Formula, Space group, Theory, Remark, Result
monoclinic YRhB2O6, C2/c, "r2SCAN, quasi-harmonic to first order, at constant pressure, with the electrons' part, if any", -, r2SCAN isobaric heat capacity at room temperature 155 J/(mol K)
tetragonal intermetallic MnPt5Sn, P4/mmm, DFT (r2SCAN), -, energy above hull (E_hull) 34 meV/atom; cohesive energy 5.44 eV per atom; electronic density of states at the Fermi level N(EF) 0.51 per eV per atom; band value of the electronic specific heat coefficient 8.47 mJ/(mol K²); calculated density 16.19 g/cm³; spin-orbit-corrected formation energy per atom -0.426 eV per atom
monoclinic intermetallic La3Co2In3, C2/m, DFT (r2SCAN), -, energy above hull (E_hull) 91 meV/atom; cohesive energy 3.96 eV per atom; electronic density of states at the Fermi level N(EF) 0.51 per eV per atom; band value of the electronic specific heat coefficient 9.68 mJ/(mol K²); calculated density 7.49 g/cm³
tetragonal calcium copper phosphide (CaCu2P2), I4/mmm, "PET-MAD, by thermodynamic integration", -, uMLIP-predicted melting point 1354 K; melting enthalpy ΔHm from a foundation-model potential 105.5 kJ/mol; volume change on fusion calculated with a universal interatomic potential 14.0 %
orthorhombic CaV2O(PO4)2, Pnma, r2SCAN+U, -, phonon entropy Sph(50 K) 13 J/(mol K); phonon entropy Sph(100 K) 52 J/(mol K); phonon entropy Sph(200 K) 143 J/(mol K); phonon entropy Sph(298 K) 225 J/(mol K); phonon entropy Sph(600 K) 416 J/(mol K); phonon entropy Sph(1000 K) 578 J/(mol K)
B2 CoGa, Pm-3m, PBEsol+DMFT, -, Sommerfeld coefficient 3.738 mJ/(mol K²)
amorphous Ta70Hf22Nb8 oxide, -, r2SCAN+rVV10, a learned potential made the glass, vibrational entropy at room temperature 2.48 k_B per atom; ZPE 70.9 meV/atom
Sr3GeO, Pnma, r2SCAN+rVV10, -, Cv (T = 50 K) 47.0 J/(mol K); Cv (T = 100 K) 85.0 J/(mol K); Cv (T = 200 K) 110.5 J/(mol K); Cv (T = 298 K) 117.5 J/(mol K); Cv (T = 600 K) 123.0 J/(mol K); Cv (T = 1000 K) 124.0 J/(mol K)
monoclinic intermetallic Rb2Au3Sn2, P2_1/c, DFT (r2SCAN), -, energy above hull (E_hull) 33 meV/atom; cohesive energy 2.94 eV per atom; electronic density of states at the Fermi level N(EF) 0.32 per eV per atom; band value of the electronic specific heat coefficient 5.32 mJ/(mol K²); calculated density 6.95 g/cm³; spin-orbit-corrected formation energy per atom -0.320 eV per atom
ZrNi5Si2, Immm, DFT (r2SCAN), -, energy above hull (E_hull) 104 meV/atom; cohesive energy 5.34 eV per atom; electronic density of states at the Fermi level N(EF) 0.63 per eV per atom; band value of the electronic specific heat coefficient 11.84 mJ/(mol K²); calculated density 7.35 g/cm³
SrZn(OH)4·H2O, P-1, DFT (r2SCAN), -, phonon entropy Sph(50 K) 20 J/(mol K); phonon entropy Sph(100 K) 61 J/(mol K); phonon entropy Sph(200 K) 140 J/(mol K); phonon entropy Sph(298 K) 208 J/(mol K); phonon entropy Sph(600 K) 359 J/(mol K); phonon entropy Sph(1000 K) 489 J/(mol K)
monoclinic La6As2PTe3, C2/m, r2SCAN+rVV10, -, energy above hull (E_hull) 0.0 meV/atom; cohesive energy 5.45 eV per atom; electronic density of states at the Fermi level N(EF) 0.43 per eV per atom; band value of the electronic specific heat coefficient 12.1 mJ/(mol K²); calculated density 6.20 g/cm³; spin-orbit-corrected formation energy per atom -1.907 eV per atom